Rh2LaP (Cmmm, orthorhombic)
functional: r²SCAN
energy above the hull (EAH): 38 meV/atom
cohesive energy: 5.67 eV per atom
density of states at the Fermi energy: 0.45 per eV per atom
band-structure Sommerfeld coefficient γ_band: 4.28 mJ/(mol K²)
mass per unit volume: 8.49 g cm⁻³